Computed values

compound, symmetry, theory, result
BaCaSeS, No. 1, DFT (r2SCAN), unit-cell volume (12 atoms) 354.0 Å³
CsGeI3, No. 160, DFT (r2SCAN), "volume of the unit cell (hexagonal axes, 15 atoms) 668.4 Å³"
SnReS3Se, No. 12, rev-vdW-DF2, cell volume V 502.3 Å³; number of formula units Z 4
ordered MgAl2.5In0.5, No. 21, HSE12, unit cell volume (16 atoms) 299.0 Å³
Fe3Pt5, No. 6, MACE-MPA-0 (machine-learned potential), unit cell volume 116.6 Å³; number of atoms in the cell 8; volume per atom 14.57 Å³
KTlPdCl3Br, No. 6, PET-OMat-S (machine-learned potential), volume of the conventional unit cell 230.7 Å³; number of formula units Z 1
La2Pd2O5, No. 84, DFT (r2SCAN), cell volume (Z = 2) 253.3 Å³
B4P3N, No. 44, r2SCAN+rVV10, unit-cell volume (Z = 2) 234.8 Å³
La2Co, C2/m, DFT (r2SCAN), volume of the conventional unit cell 343.0 Å³; number of atoms in the cell 12
perovskite CaCoH3, -, DFT (r2SCAN), cell volume 43.75 Å³; number of formula units Z 1; volume per atom 8.750 Å³
Li2Ge2O5, No. 37, hybrid DFT (HSE06), volume of the unit cell (Z = 4) 454.7 Å³
tetragonal BaO2, No. 139, DFT (r2SCAN), conventional cell volume 99.51 Å³; number of formula units Z 2; volume per atom 16.59 Å³
ZrTiCr2Ge2, No. 11, DFT (r2SCAN), volume of the unit cell (12 atoms) 195.0 Å³
InH2F, No. 123, DFT (r2SCAN), unit cell volume 60.42 Å³; number of formula units Z 1; volume per atom 15.10 Å³
rhombohedral Bi, -, PET-MAD-S 1.6 (machine-learned potential), "unit cell volume (hexagonal axes, 6 atoms) 220.8 Å³"
ZrSSe, No. 11, PET-OMAD-S+D3(BJ) (machine-learned potential), unit-cell volume (6 atoms) 129.8 Å³